Computed values

trigonal Cs$_2$TaCl$_6$ (space group P$\bar{3}$m1) / MS1 / unit cell volume: 289.0 Å³ / number of atoms in the cell: 9
orthorhombic Nb$_5$Pb (space group Cmmm) / BEEF-vdW / volume of the conventional unit cell (12 atoms): 229.8 Å³
tetragonal Cr$_2$Rh$_3$ (space group I4/mmm) / DFT-r2SCAN / unit cell volume: 128.4 Å³ / number of atoms in the cell: 10 / volume per atom: 12.84 Å³
triclinic Li$_5$Fe$_2$O$_7$ (space group P$\bar{1}$) / r2SCAN+U / unit cell volume: 467.0 Å³ / number of formula units Z: 4
triclinic Li$_4$Cr$_3$(CO$_3$)$_6$ (space group P$\bar{1}$) / r2SCAN+U / unit cell volume: 304.4 Å³ / number of formula units Z: 1
orthorhombic GeSi$_3$C$_3$Sn (space group Amm2) / DFT-PBEsol / cell volume (16 atoms): 222.6 Å³ / volume per atom: 13.91 Å³
orthorhombic In$_3$PAsSb (space group Imm2) / PET-MAD-S 1.6 (machine-learned potential) / unit cell volume: 354.1 Å³ / number of formula units Z: 2
tetragonal Ni$_8$Bi$_8$SI (space group P4) / DFT-r2SCAN / unit cell volume (Z = 1): 414.0 Å³
AgAuBr2Cl2 (space group C2/c) / vdW-DF-cx / volume of the conventional unit cell: 613.7 Å³ / number of formula units Z: 4
tetragonal Pd$_2$Pt$_2$Cu$_5$Au$_{11}$ (space group P4/mmm) / DFT-r2SCAN / cell volume V: 311.4 Å³ / number of formula units Z: 1
cubic AgCu$_2$Sn (space group F$\bar{4}$3m) / DFT-r2SCAN / cell volume: 253.2 Å³ / number of atoms in the cell: 16
Zn2SiAs3 (space group Cm) / DFT-r2SCAN / cell volume V (12 atoms): 258.3 Å³ / volume per atom: 21.53 Å³
hexagonal Mg$_3$CuAl$_3$Si$_2$ (space group P$\bar{6}$2m) / TM / cell volume: 148.1 Å³ / number of atoms in the cell: 9 / volume per atom: 16.45 Å³
PtNiAl2 (space group P4/mmm) / CHGNet 0.3.0 (machine-learned potential) / unit cell volume: 53.55 Å³ / number of atoms in the cell: 4
half-Heusler LiMgSb / DFT-HSE06 / cell volume: 287.5 Å³ / number of formula units Z: 4
tetragonal GeSnO$_2$ (space group P4mm) / rev-vdW-DF2 / unit cell volume: 64.06 Å³ / number of formula units Z: 1
rhombohedral HgGa$_4$P$_4$Se (space group R3m) / DFT-r2SCAN / cell volume V (hexagonal axes, Z = 3): 650.4 Å³
orthorhombic Tl$_3$(BH$_4$)Br$_2$ (space group Imm2) / r2SCAN+rVV10 / unit cell volume: 437.8 Å³ / number of formula units Z: 2
Rb3VBr7 (space group Cm) / r2SCAN+U+rVV10 / unit cell volume (Z = 2): 771.5 Å³ / volume per atom: 35.07 Å³
monoclinic SnPO$_3$ (space group P2$_1$/c) / DFT-PBE / cell volume V (20 atoms): 424.6 Å³ / volume per atom: 21.23 Å³
orthorhombic ordered Hf$_{0.5}$Zr$_{0.5}$Se (space group Pmma) / r2SCAN+rVV10 / cell volume: 158.6 Å³ / number of atoms in the cell: 8 / volume per atom: 19.82 Å³
tetragonal SrNi$_2$Ge$_2$ (space group I4/mmm) / DFT-PBEsol / volume of the conventional unit cell: 173.5 Å³ / number of atoms in the cell: 10
tetragonal GaN (space group P4$_2$/mnm) / AM05 / unit cell volume (8 atoms): 95.04 Å³
CrWCN (space group P3m1) / SevenNet-l3i5 (machine-learned potential) / volume of the unit cell (4 atoms): 38.06 Å³